Q: What does r2SCAN+rVV10 give for Al(111)/CaO2H2(0001)?
A: The shortest distance across is 2.63 Å and the interface dipole is 0.571 eV.

Task: estimate the r2SCAN result for YbNi3 (space group R-3m).
Answer: sizes of spin moments (with spin-orbit coupling, Yb) 0.25 μB and net spin moment (with spin-orbit coupling) 1.29 μB per formula unit

Q: What does r2SCAN give for HfTiMoPt (space group P4mm)?
A: The density of states within about 0.2 eV of the Fermi level is 0.670 states/eV per atom and the mean Fermi velocity is 3.762 10⁵ m/s.

Q: What does vdW-DF-cx give for L12 Zr3Al?
A: The formation energy is -0.32 eV per atom.

Q: What does r2SCAN+U give for RbPuVCl6 (space group P-31c)?
A: The sizes of spin moments (with spin-orbit coupling, Pu) is 4.56 μB and the sizes of spin moments (with spin-orbit coupling, V) is 2.51 μB.

Q: What does r2SCAN give for nickel monoarsenide (space group P-6m2)?
A: The wavelength (dip in reflectance) is 400 nm and the reflectance (dip in reflectance) is 31 %.

Task: estimate the r2SCAN+U result for SrLaNiO4 (space group Cmcm) (at T = 300 K).
Answer: frequency below which heat is carried in 100 nm grains (50%) 116 cm-1 and frequency below which heat is carried in 100 nm grains (90%) 503 cm-1

Q: What does r2SCAN give for an indium-for-iridium substitution (site 3 of 4) in monoclinic barium iridium trioxide (space group C2/m) (1 out of 6)?
A: The lattice constant a is 10.08 Å, the lattice constant b is 5.816 Å, the lattice constant c is 15.21 Å, the mean distance from the doped site to its 6 nearest neighbours is 2.155 Å and the change in volume per atom is 2.318 %.

Q: What does r2SCAN+rVV10 give for glassy SiO2–MgO–Al2O3 (57.9 mol% SiO2, 32.8 mol% MgO, 9.3 mol% Al2O3) (remark: a learned potential made the glass)?
A: The Cahill-Pohl minimum thermal conductivity at 300 K is 1.2 W/(m K), the Cahill-Pohl minimum thermal conductivity at high temperature is 1.4 W/(m K), the longitudinal speed of sound is 6.40 km/s and the transverse speed of sound is 3.62 km/s.

Task: estimate the HSE06 result for FePtCu2 (space group I-4m2) (remark: doubtful: it includes the strain energy of another functional's geometry).
Answer: formation energy -0.20 eV per atom

Task: estimate the r2SCAN result for RbCoVSe3 (space group P21/m).
Answer: energy above hull 17 meV/atom, cohesive energy 3.86 eV/atom and density 4.87 g/cm³

Q: What does HSE06 give for a zinc-for-molybdenum substitution in 2H-moly disulfide (remark: further charges may be stable)?
A: The zero phonon line (hole capture at charge -2) is 1.15 eV, the relaxation energy (hole capture at charge -2) is 0.03 eV, the emission peak if radiative (hole capture at charge -2) is 1.13 eV and the emission width at 300 K (hole capture at charge -2) is 0.09 eV.